Simulation summary

When Ca21HgSn6Te28 (R-3, no. 148) is calculated with DFT-r2SCAN, the conventional cell volume (hexagonal axes, 168 atoms) is 5467 Å³.
We ran GFN1-xTB (tight binding) on AuGa2InP4 (P-42m, no. 111) and found that its conventional cell volume (8 atoms) is 184.7 Å³.
When Li2Se3Sn (Cc, no. 9) is calculated with r2SCAN+rVV10, the conventional cell volume is 605.5 Å³ and the number of formula units Z is 4.
We ran AM05 on NbMoWTiO8 (Pm) and found that its conventional cell volume is 132.7 Å³ and its number of formula units Z is 1.
We ran DFT-r2SCAN on mercury monoxide (R3m, no. 160) and found that its conventional cell volume (hexagonal axes) is 316.4 Å³ and its number of atoms in the cell is 18.
We ran DFT-PBEsol on barium metastannate (R-3, no. 148) and found that its conventional cell volume (hexagonal axes, 30 atoms) is 479.8 Å³ and its volume per atom is 15.99 Å³.
When Cl2KNa (R-3m, no. 166) is calculated with r2SCAN+rVV10, the conventional cell volume (hexagonal axes) is 308.3 Å³ and the number of formula units Z is 3.
We ran DFT-r2SCAN on zircon-type thorium orthogermanate and found that its conventional cell volume (24 atoms) is 345.4 Å³ and its volume per atom is 14.39 Å³.
We ran CHGNet 0.3.0 (machine-learned potential) on PbHfO3 (C2/m) and found that its conventional cell volume (20 atoms) is 312.5 Å³ and its volume per atom is 15.62 Å³.
When Ni2SnY2 (P4/mbm, no. 127) is calculated with DFT-PBEsol, the conventional cell volume is 191.3 Å³, the number of atoms in the cell is 10 and the volume per atom is 19.13 Å³.
We ran DFT-PBEsol on CdPtAgGa (F-43m) and found that its conventional cell volume (Z = 4) is 263.1 Å³.
When Sb2Se2Te (R-3m, no. 166) is calculated with r2SCAN+D4, the conventional cell volume (hexagonal axes, 15 atoms) is 434.9 Å³.